Simulation summary

| Crystal | Symmetry | Functional | Result |
|---|---|---|---|
| LaMgBi$_2$ | P4/mmm | r2SCAN+rVV10 | electric field gradient (EFG) V$_{zz}$ at lanthanum nuclei -4.30 ×10²¹ V/m²; EFG asymmetry parameter η at the La site 0.00; magnitude of the La quadrupole coupling constant 21.4 MHz; max. NQR freq. (La) 4.59 MHz; electric field gradient (EFG) V$_{zz}$ at magnesium nuclei 0.49 ×10²¹ V/m²; EFG asymmetry parameter η at the Mg site 0.00 |
| YRhSi | P2$_1$/c | r²SCAN | electric field gradient (EFG) V$_{zz}$ at yttrium nuclei 2.78 ×10²¹ V/m²; EFG asymmetry parameter η at the Y site 0.76; electric field gradient (EFG) V$_{zz}$ at rhodium nuclei 4.94 ×10²¹ V/m²; EFG asymmetry parameter η at the Rh site 0.62; electric field gradient (EFG) V$_{zz}$ at silicon nuclei -3.32 ×10²¹ V/m²; EFG asymmetry parameter η at the Si site 0.94 |
| CsYCdSe$_3$ | Cmcm | r2SCAN+rVV10 | electric field gradient (EFG) V$_{zz}$ at cesium nuclei 5.30 ×10²¹ V/m²; EFG asymmetry parameter η at the Cs site 0.15; magnitude of the Cs quadrupole coupling constant 0.439 MHz; max. NQR freq. (Cs) 0.094 MHz; electric field gradient (EFG) V$_{zz}$ at yttrium nuclei 3.99 ×10²¹ V/m²; EFG asymmetry parameter η at the Y site 0.37 |
| Cs$_2$Pa$_3$OsO$_{12}$ | R$\bar{3}$m | r²SCAN | electric field gradient (EFG) V$_{zz}$ at cesium nuclei 0.79 ×10²¹ V/m²; EFG asymmetry parameter η at the Cs site 0.14; magnitude of the Cs quadrupole coupling constant 0.065 MHz; max. NQR freq. (Cs) 0.014 MHz |
| Ni4Cu | Immm | r²SCAN | electric field gradient (EFG) V$_{zz}$ at copper nuclei 0.53 ×10²¹ V/m²; EFG asymmetry parameter η at the Cu site 0.70; magnitude of the Cu quadrupole coupling constant 2.81 MHz; max. NQR freq. (Cu) 1.51 MHz |
| AgAu$_6$Al$_2$ | C2/m | r²SCAN | electric field gradient (EFG) V$_{zz}$ at silver nuclei -5.57 ×10²¹ V/m²; EFG asymmetry parameter η at the Ag site 0.35; electric field gradient (EFG) V$_{zz}$ at aluminum nuclei 1.18 ×10²¹ V/m²; EFG asymmetry parameter η at the Al site 0.08; magnitude of the Al quadrupole coupling constant 4.18 MHz; max. NQR freq. (Al) 1.25 MHz |
| Ti$_6$CBi | R$\bar{3}$m | r²SCAN | electric field gradient (EFG) V$_{zz}$ at titanium nuclei -5.39 ×10²¹ V/m²; EFG asymmetry parameter η at the Ti site 0.90; magnitude of the Ti quadrupole coupling constant 32.2 MHz; max. NQR freq. (Ti) 6.30 MHz; electric field gradient (EFG) V$_{zz}$ at carbon nuclei 0.96 ×10²¹ V/m²; EFG asymmetry parameter η at the C site 0.00 |
| Ho$_5$PdSb$_2$ | Pnma | r2SCAN+rVV10 | electric field gradient (EFG) V$_{zz}$ at palladium nuclei 9.12 ×10²¹ V/m²; EFG asymmetry parameter η at the Pd site 0.16; magnitude of the Pd quadrupole coupling constant 145 MHz; max. NQR freq. (Pd) 43.4 MHz; electric field gradient (EFG) V$_{zz}$ at antimony nuclei -5.59 ×10²¹ V/m²; EFG asymmetry parameter η at the Sb site 0.80 |
| Cs$_2$ZrI$_2$Br$_4$ | I4/mmm | r2SCAN+rVV10 | electric field gradient (EFG) V$_{zz}$ at cesium nuclei 1.39 ×10²¹ V/m²; EFG asymmetry parameter η at the Cs site 0.00; magnitude of the Cs quadrupole coupling constant 0.115 MHz; max. NQR freq. (Cs) 0.025 MHz; electric field gradient (EFG) V$_{zz}$ at zirconium nuclei 3.73 ×10²¹ V/m²; EFG asymmetry parameter η at the Zr site 0.00 |
| K$_3$NpPu$_3$Te$_8$ | R$\bar{3}$m | r2SCAN+rVV10 | electric field gradient (EFG) V$_{zz}$ at potassium nuclei -0.79 ×10²¹ V/m²; EFG asymmetry parameter η at the K site 0.16; magnitude of the K quadrupole coupling constant 1.15 MHz; max. NQR freq. (K) 0.579 MHz |
| CsAgNpBr$_5$ | C2/c | r2SCAN+U | electric field gradient (EFG) V$_{zz}$ at cesium nuclei 5.95 ×10²¹ V/m²; EFG asymmetry parameter η at the Cs site 0.47; magnitude of the Cs quadrupole coupling constant 0.494 MHz; max. NQR freq. (Cs) 0.103 MHz; electric field gradient (EFG) V$_{zz}$ at silver nuclei -2.98 ×10²¹ V/m²; EFG asymmetry parameter η at the Ag site 0.54 |
| AcAlIO$_6$ | P312 | r²SCAN | electric field gradient (EFG) V$_{zz}$ at iodine nuclei 0.03 ×10²¹ V/m²; electric field gradient (EFG) V$_{zz}$ at oxygen nuclei 10.3 ×10²¹ V/m²; EFG asymmetry parameter η at the O site 0.23; magnitude of the O quadrupole coupling constant 6.35 MHz; max. NQR freq. (O) 1.89 MHz |
| Y$_3$RuAl$_3$Ge$_2$ | P$\bar{6}$2m | r²SCAN | electric field gradient (EFG) V$_{zz}$ at yttrium nuclei 2.92 ×10²¹ V/m²; EFG asymmetry parameter η at the Y site 0.75; electric field gradient (EFG) V$_{zz}$ at ruthenium nuclei 0.92 ×10²¹ V/m²; EFG asymmetry parameter η at the Ru site 0.00; magnitude of the Ru quadrupole coupling constant 10.2 MHz; max. NQR freq. (Ru) 3.06 MHz |
| ordered SnSe$_{0.5}$S$_{1.5}$ | Pmn2$_1$ | r2SCAN+rVV10 | electric field gradient (EFG) V$_{zz}$ at selenium nuclei -5.48 ×10²¹ V/m²; EFG asymmetry parameter η at the Se site 0.45 |
| Sc2GaVO6 | R3 | r2SCAN+U | electric field gradient (EFG) V$_{zz}$ at gallium nuclei 1.78 ×10²¹ V/m²; EFG asymmetry parameter η at the Ga site 0.00; magnitude of the Ga quadrupole coupling constant 7.37 MHz; max. NQR freq. (Ga) 3.68 MHz; electric field gradient (EFG) V$_{zz}$ at vanadium nuclei 8.24 ×10²¹ V/m²; EFG asymmetry parameter η at the V site 0.02 |
| C$_{15}$H$_{14}$O$_4$S | P$\bar{1}$ | r2SCAN+rVV10 | electric field gradient (EFG) V$_{zz}$ at sulfur nuclei -1.53 ×10²¹ V/m²; EFG asymmetry parameter η at the S site 0.16; magnitude of the S quadrupole coupling constant 2.56 MHz; max. NQR freq. (S) 1.29 MHz |